With HSE06 with spin–orbit coupling, we obtain for n-type carriers in Zn3BeO4 in #31 a (PF/τ)_max (300 K) of 2.3 ×10¹⁰ W/(m K² s), a (PF/τ)_max (600 K) of 6.5 ×10¹⁰ W/(m K² s) and a (PF/τ)_max (900 K) of 12 ×10¹⁰ W/(m K² s).
Calculations on Y9In3N2 in #164 with DFT-r2SCAN yield an elastic stiffness C11 of 137 GPa, an elastic stiffness C12 of 41.2 GPa, an elastic stiffness C13 of 36.6 GPa, an elastic stiffness C33 of 140 GPa, an elastic stiffness C44 of 37.2 GPa and an elastic stiffness C14 of -6.1 GPa.
With DFT-PBEsol, we obtain for FeMn5 in #123 (remark: doubtful) an average volume per atom of 10 Å³ per atom.
Calculations on ordered AgInS0.5Te1.5 in #5 with r²SCAN+D3(BJ) (remark: doubtful: it includes the strain energy of another functional's geometry) yield an E_form of -0.4 eV per atom.
Calculations on a native La interstitial in La3Cu3Sb4 in #220 (in the growth limit that most favours this defect) with r²SCAN with HSE06 band edges (remark: further charges may be stable) yield a defect formation energy E^f for a mid-gap Fermi level of 6.17 eV.
Calculations on pyrite-type tin dioxide in #205 with DFT-r2SCAN yield a maximum phonon frequency of 693 cm⁻¹, a highest zone-center longitudinal optical phonon frequency of 693 cm⁻¹, a centroid of the phonon DOS of 382 cm⁻¹, a Debye characteristic temperature from the first moment of the phonon spectrum of 733 K, a largest gap in the phonon spectrum of 76 cm⁻¹ and a zero-point energy (ZPE) of 71.1 meV/atom. In experiments on SnO2 (rutile, P42/mnm), the Debye temperature is 554.8 K (298 K, from elastic constants, Hill average of measured single-crystal constants).
With DFT-r2SCAN, we obtain for IrPtGe in #216 an average volume per atom of 16 Å³ per atom.
With DFT-r2SCAN, we obtain for BaCoAuP in #129 a logarithmic volume derivative of the magnetic moment of 1.48 and a bulk modulus (K) of 73.4 GPa.
Calculations on a vacancy of Al next to a vacancy of N in wurtzite AlN in P63mc with DFT-HSE06 yield a μ_spin(q = +1) of 1 μB, a μ_spin(q = 0) of 0 μB, a μ_spin(q = -1) of 1 μB and a μ_spin(q = -2) of 0 μB.
Calculations on ScTiAg4 in #123 with r²SCAN with spin–orbit coupling yield an orbital moment of Ti for a-axis magnetisation of -0.008 μB.
Calculations on a (001)-oriented surface of rubidium chlorochromate in #14 (terminated by O over O, from the bulk band edges) with DFT-HSE06 yield a surface electron affinity χ of 4.1 eV.
Calculations on a (211)-oriented surface of Pr12MgNi6 in #204 (non-spin-polarized) with DFT-r2SCAN yield a specific surface energy of 1.0 J m-2.
With r²SCAN+rVV10, we obtain for C18H15Br2NO2 in #7 a C 2p PDOS per atom integrated over occupied states of 2.7, a carbon 2p band centre (filled states only, valence band top at zero) of -5.40 eV, a H 1s PDOS per atom integrated over occupied states of 0.7, a hydrogen 1s band centre (filled states only, valence band top at zero) of -6.07 eV, an O 2p PDOS per atom integrated over occupied states of 4.5 and an oxygen 2p band centre (filled states only, valence band top at zero) of -4.41 eV.
Calculations on a (101)-oriented surface of HfTaO3N in #4 with DFT-r2SCAN yield a specific surface energy of 1.7 J m-2.
Calculations on ordered Ge0.7Si0.3 in #44 with PET-MAD-S 1.6 (machine-learned potential) yield a min. optical phonon freq. at Γ (imag. as negative) of 64.45 cm⁻¹.
Calculations on Te on the Se site (site 1 of 2) in a sheet of ZrSe2I2 (site fraction 1/12) with HSEsol yield a calculated max. energy gap near EF of 2.096 eV and a calculated E_LUMO − E_HOMO of 2.096 eV.
With DFT-r2SCAN, we obtain for Hf3TiIn in #44 a density of 10.98 g/cc, an average nearest-neighbour interatomic distance of 2.996 Å, an average distance from Ti to its 12 nearest neighbors of 3.077 Å and an average distance from Hf to its 12 nearest neighbors of 3.110 Å.
With r²SCAN+rVV10, we obtain for SrPd2Bi3 in C2/m a N(EF) including spin-orbit coupling of 0.48 per eV per atom.
With DFT-r2SCAN, we obtain for KCaHF2 in P4/mmm an energy above the convex hull of 40 meV/atom, an E_coh of 4.03 eV per atom and a density of 2.27 g/cc.
With DD-RSH-CAM with spin-orbit coupling, we obtain for Bi2MgO4 in #135 an offset of the lowest direct gap above the band gap calculated with DD-RSH-CAM of 0.00 eV.
With DFT-r2SCAN, we obtain for SrMgAlSn2 in #119 a N_4d(EF) of Sr in states/(eV·Sr atom) of 0.25, a N_3p(EF) of Al in states/(eV·Al atom) of 0.17, a N_5s(EF) of Sn in states/(eV·Sn atom) of 0.063 and a N_5p(EF) of Sn in states/(eV·Sn atom) of 0.43.
With r²SCAN+rVV10, we obtain for a-Se0.46Ge0.4In0.14 (remark: a learned potential made the glass; this method failed its lab check; its conductivities tend to be low) a kAF (T = 100 K) of 0.194 W m⁻¹ K⁻¹, a kAF (T = 150 K) of 0.208 W m⁻¹ K⁻¹, a kAF (T = 200 K) of 0.214 W m⁻¹ K⁻¹, a kAF (T = 250 K) of 0.217 W m⁻¹ K⁻¹, a kAF (T = 400 K) of 0.221 W m⁻¹ K⁻¹ and a kAF (T = 500 K) of 0.222 W m⁻¹ K⁻¹.
With HSE12s, we obtain for HfZrVS6 in #146 a magnetization M of 0.1 μB/atom.
Calculations on KZnP in #194 (T/K = 300) with DFT-r2SCAN yield a percentage ratio of third-order to harmonic forces under classical thermal sampling of 20, a percent 4-phonon contribution to τ⁻¹ of heat-carrying phonons of 22 and a percentage of κ_lat carried by phonon coherences of 1.
Calculations on GdCu2ScO2Se2 in #99 with DFT-r2SCAN yield a magnitude of CQ(Cu) of 7.49 MHz, a highest Cu NQR frequency of 3.77 MHz, an electric field gradient Vzz at Sc of 5.94 ×10²¹ V/m², an asymmetry parameter η of the Sc EFG tensor of 0.00, a magnitude of CQ(Sc) of 31.6 MHz and a highest Sc NQR frequency of 6.77 MHz.
With r²SCAN+rVV10 shifted to the HSE06 gap, we obtain for C12H14N2O7S in #2 a 589 nm refractive index along an indicatrix axis inclined at 15° to a of 1.55, a refractive index (589 nm, 23° from c) of 1.86 and a principal refractive index at 589 nm (26° from b) of 2.00.
Calculations on the C2/m Al2O3(100)/C2/m AlNbO4(001) interface with r²SCAN+rVV10 yield an interface separation energy of 1.32 J m-2, a minimum interfacial distance of 1.85 Å and an interface dipole of -0.409 eV.
Calculations on Pt on Ba's site in Ba2PtZrO6 in Fm-3m with r²SCAN with HSE06 band edges yield a number of unpaired electrons in the +1 charge state of 1 and a number of unpaired electrons in the 0 charge state of 0.00.
Calculations on CrTi4Se8 in #166 with DFT-r2SCAN yield a minimum Ti–Se interatomic distance of 2.56 Å and a minimum Cr–Se interatomic distance of 2.64 Å.
Calculations on CuNiAuO4 in #74 with r²SCAN+U yield a worst-axis resistivity scaling figure of merit ρ0 × λ of 115 ×10⁻¹⁶ Ω m² and a transport spin polarization of 58 %.
Calculations on WOI3 in P42/mnm with r²SCAN+U+rVV10 yield a calculated direct gap Eg^dir of 0.81 eV and a calculated band gap including spin-orbit coupling of 0.62 eV.
With DFT-r2SCAN, we obtain for Co2Ni6Ir in #12 a Js of 1.07 T and a spin polarization at the Fermi level of -67 %.